DFT results

Crystal  Space group  Method  Hyperbolic bandwidth [eV]  avg. Im ε_inter for λ from 800 to 2500 nm
CaYbNi4Ge2  P-6m2  DFT-r2SCAN  0.00  21
YNi3CuAl  P2/m  DFT-r2SCAN  0.00  42
La4AuGaN  Cmcm  DFT-r2SCAN  0.00  27
Ni8Ge2Sb  C2/m  DFT-r2SCAN  0.00  36